Computed values

[mBJ] CsKCd2SPo2 (Cm): electron band mass = 0.25 m₀